Calculated properties

| formula | space group | system | functional | remark | result |
|---|---|---|---|---|---|
| TlNO2 | P3121 | - | r2SCAN | - | density of states effective mass for electrons 1.2 m0; effective density of states at the conduction band edge at room temperature 3.2e+19 cm⁻³; gap to the next-higher conduction band 0.39 eV; effective mass of holes 2.9 m0; hole DOS effective mass 7.5 m0; Nv at room temperature 5.2e+20 cm⁻³ |
| cubic Y2O3 | - | substitutional silicon impurity at the oxygen site, in the growth regime where the defect forms most readily | r2SCAN with HSE06 band edges | - | formation energy E_f of the defect with charge +4 for a Fermi level at the top of the valence band -10.00 eV; formation energy E_f of the defect with charge +3 for a Fermi level at the top of the valence band -6.75 eV; formation energy E_f of the defect with charge +1 for a Fermi level at the top of the valence band 0.64 eV; formation energy E_f of the defect with charge 0 for a Fermi level at the top of the valence band 4.02 eV; formation energy E_f of the defect with charge -1 for a Fermi level at the top of the valence band 8.84 eV; formation energy E_f of the defect with charge -2 for a Fermi level at the top of the valence band 13.63 eV |
| orthorhombic Cu1 Ir1 Ni2 | #65 | - | r2SCAN | - | average volume of nickel atoms by Bader partitioning 10.4 Å3; average volume of iridium atoms by Bader partitioning 15.9 Å3; average volume of copper atoms by Bader partitioning 10.6 Å3 |
| rhombohedral At2 Cd1 | #166 | - | r2SCAN+rVV10 | - | in-plane (ab) hole effective mass 0.86 m0; hole mass parallel to the c-axis 0.89 m0 |
| rhombohedral Mg1 Mn1 S8 Sc4 | #160 | - | r2SCAN | - | Mg–S nearest-neighbor distance 2.44 angstrom; Sc–S nearest-neighbor distance 2.45 angstrom; Mn–S nearest-neighbor distance 2.56 angstrom |
| tetragonal Ge1 Mg1 P2 | #115 | uniaxially strained by -1.5% along [100], zero transverse strain | PET-OMat-S (machine-learned potential) | without LO-TO splitting | maximum zone-center phonon frequency (no LO-TO splitting) 378 cm-1 |
| orthorhombic C4 Ir1 Sc3 | #71 | holes in the valence band | r2SCAN + SOC | The undoped crystal's own electrons and holes change the coefficient by 10 μV/K or more up to 10²¹ per cm³ at 300 K, up to 10²¹ at 600 K and up to 10²¹ at 900 K, and the second set's often at heavier doping and lower temperature too. Those values hang on the overlap, and on giving electrons and holes the same relaxation time. r2SCAN can close a real gap | thermoelectric power (TEP) at 600 K with doping of 1e+18 per cubic centimetre 15 uV/K; thermoelectric power (TEP) at 600 K with doping of 1e+19 per cubic centimetre 15 uV/K; thermoelectric power (TEP) at 600 K with doping of 1e+20 per cubic centimetre 15 uV/K; thermoelectric power (TEP) at 600 K with doping of 1e+21 per cubic centimetre 13 uV/K |
| monoclinic C7 Ge1 Si1 Sn1 | #8 | - | GW (G0W0@r2SCAN) | - | calculated band gap 0.84 eV |
| tetragonal ordered Sr2.5Ca0.5Zn2 | #123 | (110) face, t_film = 10.9 Å | HSE06 | - | work function φ 2.71 eV |
| chalcopyrite GaSb0.5As0.5 | - | (110) face, Ga-terminated, with SbAs beneath, from the bulk band edges | r2SCAN+rVV10 | - | E_vac − E_VBM 4.86 eV |
| orthorhombic Pd3 Ti2 | #63 | - | r2SCAN | - | number of 3d electrons per titanium atom in filled states 2.7; titanium 3d band centre (filled states only, Fermi level at zero) -2.23 eV; number of 4d electrons per palladium atom in filled states 9.2; palladium 4d band centre (filled states only, Fermi level at zero) -3.71 eV |
| rhombohedral Cl6 Na2 Zr1 | #148 | - | LDA | - | cell volume per atom 23.7 Å^3/atom |
| tetragonal Fe1 Hf1 Ni6 | #123 | +1% [001] uniaxial strain | PBEsol+DMFT | - | largest screened d-shell local moment in the paramagnetic phase 2.673 μ_B; maximum equal-time d-shell moment 2.851 μ_B |
| hexagonal Bi1 C2 Ga1 Y4 | #187 | - | r2SCAN | - | number of 4d electrons per yttrium atom in filled states 1.9; number of 4s electrons per gallium atom in filled states 1.4; gallium 4s band centre (filled states only, Fermi level at zero) -5.43 eV; number of 4p electrons per gallium atom in filled states 2.2; gallium 4p band centre (filled states only, Fermi level at zero) -0.99 eV; number of 2p electrons per carbon atom in filled states 3.4 |
| rhombohedral In1 S1 | #166 | - | r2SCAN + SOC | - | intrinsic σ/τ along the a axis at 600 K 2.7e-05 ×10¹⁸ per Ω m s; intrinsic σ/τ along the a axis at 900 K 0.0023 ×10¹⁸ per Ω m s; intrinsic c-axis conductivity per unit relaxation time (σc/τ) at T = 600 K 5.8e-05 ×10¹⁸ per Ω m s; intrinsic c-axis conductivity per unit relaxation time (σc/τ) at T = 900 K 0.0047 ×10¹⁸ per Ω m s |
| rhombohedral Ba1 Ir1 Na1 | #166 | - | r2SCAN | - | DOS at EF with SOC 0.62 per eV per atom |
| orthorhombic B4 Os5 Sc2 | #55 | - | r2SCAN | - | N(EF) 0.15 per eV per atom |
| tetragonal Mg1 Rh1 Ru1 Zr1 | #99 | - | r2SCAN | - | L* value 74; a* 0.00; CIE b* 1; C*ab 1 |
| tetragonal Ga1 Ta1 V2 | #123 | - | r2SCAN | The state that began with all its spins parallel has lost its moments, and lies 76 meV per spin above this order in r2SCAN, which is far less than parallel spins do in the model. So its spins don't follow the model, and none of these values can be relied on | average spin moment ms per V site including the moments it induces 1.56 μ_B |
| orthorhombic B1 Ca1 Cl1 N2 Sr1 | #62 | - | HSE06 | - | calculated band gap 4.20 eV |
| rhombohedral Ir2 Te3 | #167 | - | r2SCAN | - | 5d-projected local density of states at the Fermi level per eV per iridium atom 0.075; 5s-projected local density of states at the Fermi level per eV per tellurium atom 0.012; 5p-projected local density of states at the Fermi level per eV per tellurium atom 0.023 |
| Ta3MoAu2 | Amm2 | - | HSE06 | - | electronic DOS in a window of about ±0.4 eV centered on the Fermi energy 0.463 states/eV per atom; Γ-point frequency of the computational cell's topmost phonon branch 209.1 cm-1 |
| orthorhombic Be1 La2 O4 | #62 | - | r2SCAN | - | high-frequency dielectric constant 3.86; min. optical phonon freq. (Γ point) 40 cm-1; highest zone-centre phonon wavenumber with the longitudinal-optical (LO) correction 853 cm-1; average frequency of the IR-active modes 169 cm-1 |
| hexagonal Ir1 Rh1 Ti1 | #194 | - | r2SCAN | - | modulus of rigidity 96.3 GPa; Young's modulus of elasticity 257 GPa; Poisson's ratio ν 0.34; calculated density 13.3 g/cm³; bulk modulus (K) 261 GPa; AU 0.53 |